When LiS8 [C2] is calculated with SCAN+rVV10, the conventional cell volume (Z = 2) is 377.2 Å³.

When monoclinic Sr4NiZn3 [Pm] is calculated with DFT (r2SCAN), the conventional cell volume is 241.2 Å³ and the number of atoms in the cell is 8.

When monoclinic Tl5Br4I [C2/m] is calculated with DFT (r2SCAN), the conventional cell volume is 768.9 Å³ and the number of formula units Z is 2.

When α-quartz germanium(IV) oxide [P3_121] is calculated with revTPSS, the conventional cell volume (9 atoms) is 127.0 Å³ and the volume per atom is 14.11 Å³.

When monoclinic NaB3O5 (sodium triborate) [P2_1/c] is calculated with hybrid DFT (HSE06), the conventional cell volume (Z = 12) is 1202 Å³.

We ran r²SCAN+U on triclinic TiTaO3 [P-1] and found that its conventional cell volume is 349.5 Å³ and its number of formula units Z is 6.

When orthorhombic Fr2IBr5 [Fmmm] is calculated with r²SCAN+rVV10, the conventional cell volume is 1327 Å³ and the number of formula units Z is 4.

When Ir2Si [P63/mmc] is calculated with DFT (LDA), the conventional cell volume is 80.53 Å³ and the number of atoms in the cell is 6.

When rhombohedral NiSnO3 (nickel(II) stannate) [R-3] is calculated with r²SCAN+U, the conventional cell volume (hexagonal axes, 30 atoms) is 334.8 Å³ and the volume per atom is 11.16 Å³.

We ran DFT (LDA) on orthorhombic Ga5Al3AsSb7 [Pmm2] and found that its conventional cell volume (16 atoms) is 441.9 Å³.

When monoclinic Na2SrNpTe4 [P2/m] is calculated with r²SCAN+rVV10, the conventional cell volume (Z = 1) is 265.6 Å³ and the volume per atom is 33.20 Å³.

When tetragonal BaNi2As2 [I4/mmm] is calculated with DFT (PBEsol), the conventional cell volume is 194.4 Å³, the number of atoms in the cell is 10 and the volume per atom is 19.44 Å³.